First-principles data

| formula | symmetry | functional | result |
|---|---|---|---|
| SnNbS₃Se | P3m1, trigonal | PBEsol+DMFT | electronic specific heat coefficient Cel/T 7.836 mJ/(mol K²) |
| La₃Ni₃Ge | C2/m, monoclinic | DFT (r2SCAN) | E_above_hull 99 meV per atom; cohesive energy 4.64 eV/atom; density of states at the Fermi level 0.90 per eV per atom; bare electronic specific heat coefficient γ 14.77 mJ/(mol K²); theoretical density 7.22 g/cc |
| La₃Sb₅O₁₂ | I-43m, cubic | DFT (r2SCAN) | heat capacity at constant volume (50 K) 98 J/(mol K); heat capacity at constant volume (100 K) 214 J/(mol K); heat capacity at constant volume (200 K) 348 J/(mol K); heat capacity at constant volume (298 K) 412 J/(mol K); heat capacity at constant volume (600 K) 472 J/(mol K); heat capacity at constant volume (1000 K) 488 J/(mol K) |
| ZrB | Cmcm, orthorhombic | DFT (PBEsol) | lowest zone-center optical phonon frequency (negative if imaginary) 216.0 cm⁻¹; average linear thermal expansion coefficient at 300 K 6.026 ppm/°C; Gruneisen gamma at 300 K 1.273; Cp (300 K) 39.96 J/(mol K); S at 298.15 K 38.46 J/(mol K) |
| TaPt₃ | Pmmn, orthorhombic | DFT (r2SCAN) | E_above_hull 0.0 meV per atom; cohesive energy 7.01 eV/atom; density of states at the Fermi level 0.50 per eV per atom; bare electronic specific heat coefficient γ 4.68 mJ/(mol K²); theoretical density 20.4 g/cc; E_form (SOC) -0.746 eV/atom |
| Ti4CSb2 | I4/mmm | PBEsol+DMFT | electronic specific heat coefficient Cel/T 21.791 mJ/(mol K²) |
| MgCo2Al3 | P4/mmm | PBEsol+DMFT | electronic specific heat coefficient Cel/T 9.216 mJ/(mol K²) |
| CdIn₂Se₄ | I-42m, tetragonal | r2SCAN+rVV10 | heat capacity at constant volume (50 K) 72.8 J/(mol K); heat capacity at constant volume (100 K) 126.7 J/(mol K); heat capacity at constant volume (200 K) 159.6 J/(mol K); heat capacity at constant volume (298 K) 167.3 J/(mol K); heat capacity at constant volume (600 K) 172.9 J/(mol K); heat capacity at constant volume (1000 K) 173.6 J/(mol K) |